1. Au(110)/KNdS2(10-14): r²SCAN+rVV10 with HSE06 band edges (remark: this method failed a lab check: a barrier's change between two metals on one substrate; 4f levels left out) Schottky barrier Φ_n 1.01 eV, Schottky barrier Φ_p 2.06 eV
2. LaGe/Ge(110) stack: r²SCAN with HSE06 band edges Schottky barrier Φ_n 0.650 eV, Schottky barrier Φ_p 0.00294 eV
3. tetragonal MoO2(100)/KPrTe2(10-14): r²SCAN+rVV10 with HSE06 band edges (remark: this method failed a lab check: a barrier's change between two metals on one substrate; 4f levels left out) Schottky barrier Φ_n 1.38 eV, Schottky barrier Φ_p 0.223 eV
4. O-doped TiC(111)/4H-SiC(0001) interface (O on C site), 3.05 × 10¹⁴ atoms per square centimeter: r2SCAN meta-GGA (remark: the cell has a built-in field; a lone dopant may differ; an idealized interface; this method failed its lab check on Si and Ge) electron barrier height 0.97 eV, hole barrier height 1.63 eV